Calculated properties

Within PET-OMAD-S (machine-learned potential), Cd1 Hf1 Mg1 Zn1 in Pmmm, no. 47 is found to have a cell volume V of 75.00 Å³, a number of atoms in the cell of 4 and a volume per atom of 18.75 Å³.

Ca3Al2Ge2 in Immm was studied in r2SCAN, where its unit cell volume equals 346.6 Å³ and its number of formula units Z equals 2.

Within r2SCAN+rVV10, Dy2 K3 Pr1 Te6 in C2/m, no. 12 is found to have a unit-cell volume (24 atoms) of 855.6 Å³.

Within r2SCAN+rVV10, beryllium telluride (BeTe) in P-3m1, no. 164 is found to have a unit cell volume of 94.32 Å³, a number of formula units Z of 2 and a volume per atom of 23.58 Å³.

Nb2CN in Amm2 was studied in r2SCAN, where its unit-cell volume equals 268.3 Å³ and its number of formula units Z equals 6.

Within r2SCAN+rVV10, CdZn3Se3Te in P3m1 is found to have a cell volume of 201.5 Å³ and a number of atoms in the cell of 8.

Within PBEsol, Cd1 Hg1 Sn1 Te4 in I-4, no. 82 is found to have a volume of the conventional unit cell (14 atoms) of 469.1 Å³.

Au1 Cu1 O2 in R-3m, no. 166 was studied in SevenNet-0 (machine-learned potential), where its unit cell volume (hexagonal axes) equals 168.3 Å³ and its number of atoms in the cell equals 12.

Ag11 Mn1 O2 in P-3m1, no. 164 was studied in r2SCAN, where its cell volume V (Z = 1) equals 221.5 Å³ and its volume per atom equals 15.82 Å³.

Within HSE06, Ag3 Al1 Ga2 Li3 Sc3 in Imm2, no. 44 is found to have a volume of the conventional unit cell (24 atoms) of 401.2 Å³ and a volume per atom of 16.72 Å³.

Within r2SCAN, Zr5S8 in R-3m is found to have a unit cell volume (hexagonal axes) of 824.8 Å³, a number of formula units Z of 3 and a volume per atom of 21.15 Å³.

Ge1 O6 Sr2 Zr1 in Fm-3m, no. 225 was studied in rigid-ion Morse (force field), where its conventional cell volume (Z = 4) equals 506.1 Å³ and its volume per atom equals 12.65 Å³.

Within r2SCAN, NaErO2 in C2/c is found to have a cell volume (Z = 8) of 420.2 Å³.

Al1 Sb4 Y3 in Pmn21, no. 31 was studied in r2SCAN+rVV10, where its cell volume V (Z = 2) equals 479.2 Å³ and its volume per atom equals 29.95 Å³.

aluminum arsenate (AlAsO4) in I-4, no. 82 was studied in MACE-MPA-0 (machine-learned potential), where its unit cell volume equals 211.2 Å³, its number of atoms in the cell equals 12 and its volume per atom equals 17.60 Å³.

Within r2SCAN, Sb4 Zr5 in P63/mcm, no. 193 is found to have a volume of the conventional unit cell of 400.5 Å³ and a number of atoms in the cell of 18.

Within PET-OMat-S+D3(BJ) (machine-learned potential), rubidium auride (RbAu) in P-6m2, no. 187 is found to have a volume of the unit cell (Z = 1) of 81.46 Å³.

C2 Ta1 Zr2 in C2/m, no. 12 was studied in r2SCAN, where its unit cell volume equals 292.2 Å³, its number of atoms in the cell equals 20 and its volume per atom equals 14.61 Å³.

Cu4 Pd5 W1 in P4/mmm, no. 123 was studied in PBEsol, where its unit cell volume equals 133.8 Å³ and its number of formula units Z equals 1.

Within r2SCAN, Nd4Re2O11 in P42/n is found to have a unit cell volume (68 atoms) of 909.2 Å³ and a volume per atom of 13.37 Å³.

Within r2SCAN+rVV10, FeNb4V3Se20 in Pm is found to have a volume of the conventional unit cell of 606.8 Å³ and a number of formula units Z of 1.

Within WC, K1 Li1 Nb2 O6 in R3, no. 146 is found to have a unit cell volume (hexagonal axes) of 370.1 Å³ and a number of formula units Z of 3.

C1 Cr1 N1 Ti1 in R3m, no. 160 was studied in PBEsol (remark: not the ground state), where its cell volume (hexagonal axes) equals 107.5 Å³ and its number of atoms in the cell equals 12.

Within PBEsol, B2 In1 Sb1 Sc6 in P4/mmm, no. 123 is found to have a volume of the unit cell of 195.1 Å³ and a number of formula units Z of 1.

Ag3 Cu2 Ru2 Y12 in Immm, no. 71 was studied in r2SCAN, where its volume of the conventional unit cell (38 atoms) equals 977.0 Å³.

Within MS0, Ba3MgAg2 in P4/mmm is found to have a unit cell volume of 218.7 Å³ and a number of atoms in the cell of 6.

Ca1 Na2 O9 P2 V1 in Pnma, no. 62 was studied in r2SCAN+U, where its unit cell volume (60 atoms) equals 693.0 Å³ and its volume per atom equals 11.55 Å³.

Within PBEsol, V1 W1 in P4/nmm, no. 129 is found to have a conventional cell volume (Z = 2) of 57.12 Å³ and a volume per atom of 14.28 Å³.

Within PBE+U, F6 Mn3 O6 Pd4 in I-43m, no. 217 is found to have a cell volume (38 atoms) of 585.6 Å³.

As1 Co1 Sc2 in Amm2, no. 38 was studied in r2SCAN, where its unit cell volume (8 atoms) equals 138.6 Å³.

Al4 As3 In4 Sb5 in P3m1, no. 156 was studied in PET-OMat-S (machine-learned potential), where its volume of the conventional unit cell (16 atoms) equals 491.1 Å³.

Within PBEsol, Rh2 Ru1 Ta1 in P4/mmm, no. 123 is found to have a volume of the conventional unit cell of 56.96 Å³ and a number of formula units Z of 1.